DFT results

| Compound | Symmetry | System | Method | N adsorption energy (RPA) [eV] |
|---|---|---|---|---|
| γ''-Ni3Nb(112) surface | I4/mmm | sites: 1 | RPA, on RPBE's structures | -0.51 |